Y2Ir3Al9 (#63) by r²SCAN => calculated E_g 0.00 eV
Sr4Ti2Ge3O10 (C2/m) by r²SCAN => calculated E_g 0.00 eV
monoclinic Cr5Te8 by PBE => calculated E_g 0.00 eV
La2CoGaO6 (#148), NSP calculation by r2SCAN+U => calculated E_g 2.42 eV
HBrO3 (Cc) by HSE06 => calculated E_g 4.92 eV
B2NAs (#115), ε_biax = -1% in the (100) plane by PBE => calculated E_g 0.00 eV
Li2CaTl (#225) by r²SCAN => calculated E_g 0.00 eV
zinc-blende gallium arsenide, ε_biax = -1.5% in the (110) plane by PBE0 => calculated E_g 1.57 eV [lab value: unstrained GaAs (F-43m): band gap = 1.4 eV (300 K)]
Sr2CoO2Br2 (#139) by r2SCAN+rVV10 => calculated E_g 1.52 eV
BaPbLaF7 (#8) by r²SCAN => calculated E_g 5.64 eV
LaZn (Pm-3m), -1% biaxial strain in the (110) plane by PBE => calculated E_g 0.00 eV [lab value: unstrained LaZn (B2, Pm-3m): band gap = 0 eV (a metal, no gap)]
Cd2SeTe (R3m) by PBEsol => calculated E_g 0.15 eV
K3Cu3P2 (#166) by HSE06 => calculated E_g 2.07 eV
Na2InAlTe4 (I-42m) by G0W0 with spin-orbit coupling => calculated E_g 2.03 eV
MgMn4CoNi4 (#166) by r²SCAN => calculated E_g 0.00 eV
HfRhCoAl (#99) by r²SCAN => calculated E_g 0.00 eV
InSbTe3, two-dimensional (2D) nanosheet, in the BiSbTe3 lattice by PBE => calculated E_g 0.00 eV
N2S3O (#9) by HSE06 => calculated E_g 3.07 eV
(HClO)(BrClO) (P21) by r2SCAN+D4 => calculated E_g 1.72 eV
KSr4O4F (I4/m) by HSEsol => calculated E_g 5.05 eV
LuAuGe (#186) by PBEsol => calculated E_g 0.00 eV
AlVO4 (C2/m) by HSE06 => calculated E_g 3.84 eV
antifluorite lithium telluride (#225), uniaxial ε_[111] = +2.4%, ε_⊥ = 0 by PBE => calculated E_g 2.50 eV
ordered Mg0.5Zn0.5Se (#166) by HSE06@PBE => calculated E_g 1.10 eV
Be2BrF3 (#5) by r²SCAN => calculated E_g 6.37 eV
boron disulfide (BS2) (#14) by r²SCAN => calculated E_g 2.76 eV
nitratine (sodium nitrate) by PBE => calculated E_g 3.09 eV
BaS (Fm-3m), on the lattice of PbS by LDA => calculated E_g 1.28 eV [lab value: unstrained BaS (phase not stated): band gap = 3.81 eV (2 K, indirect, X-Γ)]
NaBO2 (Pna21) by r²SCAN => calculated E_g 6.71 eV
IrTe (P63/mmc) by r2SCAN+rVV10 => calculated E_g 0.00 eV
NaYSe2 (#166) by GW (G0W0 from PBEsol) => calculated E_g 3.01 eV
zinc-blende copper(I) chloride by HSE06 => calculated E_g 2.46 eV [lab value: band gap = 3.5 eV (direct, approximate)]